First-principles data

| crystal | symmetry | functional | result |
|---|---|---|---|
| NbCo$_2$Si | Cmc2$_1$, orthorhombic | r²SCAN | conventional cell volume 402.6 Å³; number of atoms in the cell 32 |
| TaZr2P3 | I4/mmm | PET-OMat-S (machine-learned potential) | unit cell volume 211.9 Å³; number of atoms in the cell 12 |
| Cu$_7$InO$_4$ | P2/m, monoclinic | PBEsol | cell volume (12 atoms) 163.9 Å³ |
| ZrHf$_3$O$_8$ | P1, triclinic | PBEsol | unit-cell volume 131.7 Å³; number of formula units Z 1; volume per atom 10.97 Å³ |